Formula, Symmetry, Theory, Volume of the conventional unit cell (10 atoms) [Å³]
Mn₂O₃, Pmma, r²SCAN, 100.4